Simulation summary

With r2SCAN, we obtain for H$_{3}$MoW$_{2}$ (Cmcm) an energy of formation of 0.13 eV/atom.